Calculated properties

DFT-LDA run on tetragonal NbMo2CrN2 (P4mm) finished: density of states within about 0.2 eV of the Fermi energy = 0.526 states/eV per atom, spin polarisation near the Fermi level = 23.52 %, maximum site-projected spin moment = 1.690 Bohr magnetons, E_MAE (easy axis > 0) = 0.055 meV/atom, magnetocrystalline anisotropy energy per unit volume (positive values favor an easy axis) = 0.765 MJ/m³, orbital magnetic moment of the most magnetic element = -0.055 Bohr magnetons
r²SCAN with HSE06 band edges run on AgGa3As2Se2 (P-4m2), Sr on Ag's site finished: transition level ε(+/0) measured from the VBM = 0.93 eV, transition level ε(+/0) measured down from the CBM = 0.01 eV
r2SCAN meta-GGA run on orthorhombic AgPdIrO4 (Imma) finished: occupation n_4d per Ag atom = 9.8, occupied Ag 4d band center relative to the Fermi level = -2.52 eV, occupation n_4d per Pd atom = 8.5, occupied Pd 4d band center relative to the Fermi level = -2.47 eV, occupation n_5d per Ir atom = 6.5, occupied Ir 5d band center relative to the Fermi level = -3.92 eV
r²SCAN+rVV10 run on P21/c MoO2(010) on Fm-3m NaBr(100) finished: shortest interfacial contact distance = 2.37 Å, interface dipole Δ = 0.976 eV
HSE06 hybrid DFT run on monoclinic Eu(NH3)2Cl2 (C2/m) finished: theoretical direct gap E_g^dir = 2.83 eV
r2SCAN meta-GGA run on 6H-perovskite Ba3ZnOs2O9 finished: average Bader charge of Ba = 1.62 e, average Bader charge of Zn = 1.44 e, average Bader charge of Os = 2.18 e, average Bader charge of O = -1.18 e
r²SCAN with HSE06 band edges run on monoclinic Cu2P7 (C2/m), P-site N, 8j site at (0.12, 0.34, 0.17), most favorable growth conditions for the defect finished: E_form (E_F at midgap) = 1.54 eV
r²SCAN+rVV10 run on rhombohedral IrPdBi6 (R-3) finished: EFG V_zz (Pd) = 1.87 ×10²¹ V/m², asymmetry parameter η of the Pd EFG tensor = 0.00, Pd NQCC (absolute value) = 29.8 MHz, highest Pd NQR frequency = 8.95 MHz, EFG V_zz (Bi) = -36.6 ×10²¹ V/m², asymmetry parameter η of the Bi EFG tensor = 0.59
HSE06 + spin-orbit coupling run on Hg0.5Zn0.5S0.3125Te0.6875/ZnTe heterojunction, pseudomorphic on ZnTe(001) finished: CBO (ZnTe − Hg0.5Zn0.5S0.3125Te0.6875) = 1.331 eV, VBO (Hg0.5Zn0.5S0.3125Te0.6875 − ZnTe) = 0.045 eV, theoretical bandgap of Hg0.5Zn0.5S0.3125Te0.6875 = 0.613 eV, theoretical bandgap of ZnTe = 1.989 eV
r²SCAN+U+rVV10 run on monoclinic RbAgCoCl6 (C2) finished: net magnetic moment μ = 0.0 μB per atom
r2SCAN meta-GGA run on monoclinic Cs2Ti2O5 (cesium dititanate) (C2/m) finished: formation energy per atom = -2.9 eV per atom
r2SCAN meta-GGA run on cubic Rb2PbCdF6 (Fm-3m) finished: occupation n_4p per Rb atom = 6.0, mean energy of the filled rubidium 4p states measured from the valence band edge = -9.81 eV, occupation n_6s per Pb atom = 1.8, mean energy of the filled lead 6s states measured from the valence band edge = -4.87 eV, occupation n_6p per Pb atom = 0.7, mean energy of the filled lead 6p states measured from the valence band edge = -4.03 eV
GGA-PBEsol run on monoclinic Cs2BaCd2Se4 (C2/m) finished: lowest ω_opt(Γ) (< 0 if imaginary) = 34.92 1/cm, ⟨ε_∞⟩ = 5.224, long-wavelength index of refraction (isotropic average) = 2.286
r2SCAN meta-GGA run on cubic TaNbMnFe (F-43m) finished: plasma frequency = 4.08 eV, root-mean-square Fermi velocity = 4.16 ×10⁵ m/s, interconnect figure of merit ρλ = 13.4 ×10⁻¹⁶ Ω m²
r2SCAN meta-GGA run on NiRh6Ir2 (P-1) finished: atomic volume = 14 Å³ per atom
r2SCAN meta-GGA run on orthorhombic Y2Al3Sn (Pmm2) finished: reflectance dip wavelength = 440 nm, reflectivity at the dip wavelength = 49 %